| Crystal | Space group | Theory | Remark | Result |
|---|---|---|---|---|
| Li2AgBiBr6 | C2, monoclinic | r2SCAN+rVV10 | - | electron mass (at 18° from the normal to the bc plane) 0.78 m_e; electron mass (along b) 1.0 m_e; electron mass (at 18° from c) 2.6 m_e |
| Na2CaNpSe4 | P2/m | HSE | - | computed band gap 1.96 eV |
| CdI2-type hafnium disulfide | - | r2SCAN + spin-orbit coupling | The undoped crystal's own electrons and holes change the coefficient by 10 μV/K or more up to 10¹⁸ per cm³ at 900 K, and the second set's often at heavier doping and lower temperature too. Those values hang on the gap, and on giving electrons and holes the same relaxation time. r2SCAN usually makes a gap too narrow. HSE06 gives these bands a gap of 1.84 eV | undoped conductivity over relaxation time (600 K) 4.4e-05 ×10¹⁸ per Ω m s; undoped conductivity over relaxation time (900 K) 0.0059 ×10¹⁸ per Ω m s |
| BaCoF5 | C2/m | r2SCAN+U | - | net moment 0.00 μB per atom |